r²SCAN+SOC predicts that monoclinic In<sub>3</sub>Ga<sub>4</sub>PAs<sub>6</sub> (Cm, No. 8) has a computed widest gap near the Fermi level of 0.478 eV and a computed gap between filled and empty levels of 0.478 eV.
DFT (PBEsol) gives Sc3InAl4N8 (Pm) a computed widest gap near the Fermi level of 2.743 eV and a computed gap between filled and empty levels of 2.743 eV.
HSE06 hybrid DFT gives neutral Hf on the Ge site (Hf<sub>Ge</sub>) (site 1 of 2) in orthorhombic HfSnGe<sub>2</sub>O<sub>8</sub> (Imm2, No. 44) (36 atoms/cell) a computed widest gap near the Fermi level of 3.973 eV and a computed gap between filled and empty levels of 3.973 eV.
HSE06 hybrid DFT gives H incorporated on the O sublattice (H<sub>O</sub>) in double perovskite MgLa<sub>2</sub>GeO<sub>6</sub> (on 1 of 18 sublattice sites) a computed widest gap near the Fermi level of 4.205 eV and a computed gap between filled and empty levels of 0.000 eV.
r2SCAN meta-GGA gives monoclinic HfVO<sub>4</sub> (P2/c, No. 13) a computed widest gap near the Fermi level of 1.442 eV and a computed gap between filled and empty levels of 0.383 eV.
optPBE-vdW predicts that orthorhombic TiVO<sub>4</sub> (Pca2<sub>1</sub>, No. 29) (remark: doubtful: the cells may differ in a second way, such as a distortion that only some of them made, so their differences needn't come from the stated change) has a computed widest gap near the Fermi level of 1.337 eV and a computed gap between filled and empty levels of 0.114 eV.
r²SCAN+rVV10 predicts that a neutral F vacancy in MnVP2O8F2 (P-1) (28-atom cell) has a computed widest gap near the Fermi level of 0.622 eV and a computed gap between filled and empty levels of 0.359 eV.
Measurements on SnS2 (2H, P-3m1) find a band gap of 2.2 eV (indirect). HSE06 hybrid DFT predicts that rhombohedral tin disulfide (R-3m, No. 166) has a computed widest gap near the Fermi level of 2.265 eV and a computed gap between filled and empty levels of 2.265 eV.
HISS predicts that a neutral O monovacancy (V<sub>O</sub>) (site 1 of 2) in orthorhombic lead zirconate (Imma, No. 74) (30 atoms/cell) (remark: doubtful: the cells may differ in a second way, such as a distortion that only some of them made, so their differences needn't come from the stated change) has a computed widest gap near the Fermi level of 1.976 eV and a computed gap between filled and empty levels of 1.626 eV.
DFT-LDA predicts that Se incorporated on the P sublattice (Se<sub>P</sub>) in hexagonal Ca<sub>3</sub>BPO<sub>3</sub> (P6<sub>3</sub>/mmc, No. 194) (on 1 of 6 sublattice sites) (remark: doubtful: the moment doesn't fit the electron count, so bands are partly filled on this k-mesh) has a computed widest gap near the Fermi level of 2.118 eV and a computed gap between filled and empty levels of 0.000 eV.
HSE06 hybrid DFT gives In2Ga3AlN6 (R3) a computed widest gap near the Fermi level of 2.497 eV and a computed gap between filled and empty levels of 2.497 eV.
vdW-DF-cx predicts that Te incorporated on the As sublattice (Te<sub>As</sub>) in orthorhombic MgSiPAs (I2<sub>1</sub>2<sub>1</sub>2<sub>1</sub>, No. 24) (on 1 of 10 sublattice sites) has a computed widest gap near the Fermi level of 1.276 eV and a computed gap between filled and empty levels of 0.000 eV.